Computed values

| Crystal | Space group | System | Theory | Mean relative phonon linewidth at 300 K (BTE, HSE06) [%] |
|---|---|---|---|---|
| Ba4GaAl5MoO16 | I-4m2 | temperature: 300 | Boltzmann equation in the hybrid HSE06 | 16.85 |